Calculated properties

We ran DFT-r2SCAN on CoGaSe₃ [Pnma] and found that its average electron effective mass is 1.60 m_e.